{"compound": "Ta4Sr5O15", "space_group": "#165", "method": "DFT-r2SCAN", "average longitudinal optical (LO) phonon energy [meV]": 65}
{"compound": "GaYSr2S5", "space_group": "#36", "method": "DFT-r2SCAN", "average longitudinal optical (LO) phonon energy [meV]": 32}
{"compound": "YP5", "space_group": "P21/m", "method": "DFT-r2SCAN", "average longitudinal optical (LO) phonon energy [meV]": 27}
{"compound": "ordered Mg2Ge0.5Si0.5", "space_group": "#123", "method": "DFT-r2SCAN", "average longitudinal optical (LO) phonon energy [meV]": 38}